First-principles data

nickel disilicide/gallium arsenide (100); r2SCAN with HSE06 band edges (remark: this method failed a lab check: a barrier's change between two contacts on one III–V crystal; this method failed a lab check: a barrier's change between two nitrides or other such compounds on Si or Ge); Schottky barrier to the conduction band 0.90 eV; Schottky barrier to the valence band 0.32 eV
MgCrO4 (P21/c); PBEsol; G_Hill 5.03 GPa; E_VRH 12.66 GPa; ν_VRH 0.258; longitudinal sound velocity v_l (polycrystalline) 3.099 km/s; polycrystalline transverse sound velocity 1.769 km/s
V2YbK2RbO8 (P-3m1); r2SCAN; E above hull 0.0 meV per atom; atomisation energy per atom 5.34 eV atom⁻¹; crystal density 4.11 g/cm^3; ΔE_f with SOC -2.740 eV atom⁻¹
Cu3Ni12Co (P4/mmm); r2SCAN+rVV10; magnetic moment per atom 0.57 μ_B/atom